First-principles data

- orthorhombic B₂SO₆ (Ibam, orthorhombic): r2SCAN meta-GGA energy above hull 34 meV/atom, cohesive energy 5.52 eV/atom, density 2.86 g/cm³
- α-quartz-type GaAsO4 (P3121), O vacancy, site 6c at 0.1 0.7 0.79: r2SCAN with HSE06 band edges (remark: further charges may be stable) transition level above valence band (+2/0) 2.56 eV, transition level below conduction band (+2/0) 2.85 eV
- trigonal manganese titanium chloride MnTiCl₆ (P3̄1m, trigonal): r2SCAN+U+rVV10 electron mass (along c) 4.2 m_e
- C5FeS5 (C2/c), at 2 GPa: rVV10 (remark: doubtful: two programs disagree under rVV10) mean electron effective mass 2.39 m_e
- rhombohedral Ga₄BP₄Sb (R3m, rhombohedral), pressurized to 3 GPa: DFT (PBEsol) (remark: without LO-TO splitting) highest zone-center phonon frequency 561 cm-1
- scheelite lithium lutetium fluoride: DFT-LDA lattice constant a 5.021 Å, lattice constant c 10.329 Å; vs experimental value: a = 5.126, c = 10.53 Å (scheelite, single crystal)
- monoclinic potassium lithium iodide K₂Li₃I₅ (C2/m, monoclinic), strained +3.6% in shear between [001] and [010]: DFT (PBEsol) lowest optical phonon at the zone centre (negative if imaginary) 34.51 cm⁻¹
- orthorhombic cesium nitrate (Pmmn, orthorhombic), biaxially strained by +2% in the (100) plane: r2SCAN+D3(BJ) static dielectric constant 5.7; vs experimental value: unstrained CsNO3 (phase not stated): static permittivity = 8.3 (single crystal, along c, 298 K, at 500 kHz)
- triclinic zinc hafnium nitride Zn₄HfN₄ (P1, triclinic): r2SCAN meta-GGA volume 11.9 Å³/atom
- orthorhombic lead vanadium oxide PbVO₃ (Pnma, orthorhombic), lattice parameters set to CaVO₃ values: r2SCAN+rVV10 theoretical band gap 0.00 eV
- NiSi3P4 (I-42m): HSE06 hybrid DFT theoretical least direct gap 0.99 eV
- Cs2MoOF5 (I4mm), -3.6% biaxial strain in the (001) plane, other dimensions held: PBEsol0 (remark: without LO-TO splitting) highest zone-center phonon frequency 998 cm-1
- KTl3In2I6 (C2/m): r2SCAN+rVV10 electron density of states mass 0.61 m_e, effective density of conduction states at 300 K 1.2e+19 per cm³, distance to the next conduction band 0.52 eV, hole mass 0.56 m_e, hole density of states mass 0.74 m_e, effective density of valence states at 300 K 1.6e+19 per cm³
- orthorhombic Ta-Fe-Co compound Ta₂FeCo (Amm2, orthorhombic): r2SCAN meta-GGA formation energy -0.01 eV/atom
- trigonal thulium indium tin bromide TmInSnBr₆ (P312, trigonal): r2SCAN+rVV10 shifted to the HSE06 gap refractive index at long wavelengths 2.09, electronic permittivity 4.38, refractive index at 589 nm 2.21, birefringence at long wavelengths 0.051, birefringence at 589 nm 0.058, Abbe number 13
- triclinic copper indium selenide CuIn₃Se₅ (P1, triclinic): r2SCAN+rVV10 and r2SCAN strongest infrared line 179 cm-1, strongest infrared line's intensity 218 km/mol, total infrared intensity 1405 km/mol, highest polar longitudinal frequency 241 cm-1
- tetragonal rubidium cadmium tin telluride Rb₂CdSnTe₄ (I4̄2m, tetragonal): HSE06 hybrid DFT lattice constant a 8.982 Å, lattice constant c 7.487 Å, density 5.016 g/cm³, mean distance to the nearest neighbour 3.028 Å, mean distance from Rb to its 10 nearest neighbours 3.816 Å
- HZO (Pc, monoclinic), Y_Hf-Y_Hf complex, ordered alloy: HSE06 hybrid DFT (remark: the host may rearrange around Y_Hf–Y_Hf(+2); the host may rearrange around Y_Hf(+1)) binding energy (positive if they attract) (Y_Hf(+1) + Y_Hf(+1) → Y_Hf–Y_Hf(+2)) 0.23 eV
- rhombohedral lanthanum europium telluride LaEuTe₂ (R3̄m, rhombohedral): r2SCAN+rVV10 quadrupole coupling size (Eu) 1.59 MHz, highest NQR line (Eu) 0.477 MHz
- hexagonal GaScZn₃BaO₇ (P6₃mc, hexagonal), free holes: HSE06 + SOC highest power factor over relaxation time (300 K) 23 ×10¹⁰ W/(m K² s), highest power factor over relaxation time (600 K) 41 ×10¹⁰ W/(m K² s), highest power factor over relaxation time (900 K) 48 ×10¹⁰ W/(m K² s)
- monoclinic NaIrS₂O₈ (C2/m, monoclinic): r2SCAN meta-GGA electron density of states mass 9.4 m_e, effective density of conduction states at 300 K 7.2e+20 per cm³, distance to the next conduction band 0.51 eV, hole mass 3.6 m_e, hole density of states mass 12 m_e, effective density of valence states at 300 K 1.1e+21 per cm³
- 4M-yttrium fluoroselenide: r2SCAN meta-GGA distance to the next valence band 0.18 eV
- monoclinic zirconium niobium germanide Zr₃Nb₂Ge₃ (C2/m, monoclinic): r2SCAN meta-GGA formation energy -0.73 eV/atom
- monoclinic lanthanum zinc palladium oxide La₂ZnPdO₆ (P2₁/c, monoclinic), substitutional vanadium impurity at the Zn site: r2SCAN with HSE06 band edges (remark: further charges may be stable) unpaired electrons (charge +3) 0.00, unpaired electrons (charge +2) 1, unpaired electrons (charge +1) 2
- tetragonal gallium niobium vanadium oxide GaNbVO₆ (P4₂nm, tetragonal): r2SCAN+U density 5.45 g/cm³
- Sn2O(SO4) (P-421c), Nd on Sn's site, site 8e at 0.01 0.16 0.13: HSE06 hybrid DFT (remark: 4f levels left out) transition level above valence band (+1/-3) 3.43 eV, transition level below conduction band (+1/-3) 1.16 eV
- largely disordered Tl/ZrO₂ interface, with 7 interfacial O atoms per nm²: r2SCAN with HSE06 band edges (remark: a learned potential made the glass; doubtful) hole barrier 2.721 eV
- tetragonal gold aluminum selenide AuAlSe₂ (P4₂/m, tetragonal), calculated at 600 K: r2SCAN+rVV10 median speed (heat carriers along the worst direction) 0.80 km/s, median lifetime (heat carriers along the worst direction) 7.3 ps
- rhombohedral Al₂MgTe₂S₂ (R3̄m, rhombohedral), Be_Al defect: r2SCAN+rVV10, against HSE06's band edges defect's acceptor level, above the valence-band top 0.72 eV, defect's deepest level, from the nearer band edge 0.72 eV, peak energy of the acceptor's emission 2.01 eV, defect's classical barrier to capture 3.08 eV
- monoclinic Ag₂P₂O₅F₂ (C2/c, monoclinic), n-type carriers: HSE06 + SOC Seebeck coefficient at 900 K (doping 1e+18 per cm³) -546 μV/K, Seebeck coefficient at 900 K (doping 1e+19 per cm³) -350 μV/K, Seebeck coefficient at 900 K (doping 1e+20 per cm³) -165 μV/K
- TiPd6Cu2 (C2/m): r2SCAN meta-GGA absorption of a small sphere in water (400 to 700 nm) 13 μm²/μm³, absorption of a small sphere in water (700 to 1350 nm) 3.2 μm²/μm³
- Li4Sc2O5 (Cmmm): the study of doping limits (r2SCAN, against HSE06's band edges) n-type doping limit below the conduction-band bottom 0.68 eV, p-type doping limit above the valence-band top 0.82 eV, lower doping limit 0.68 eV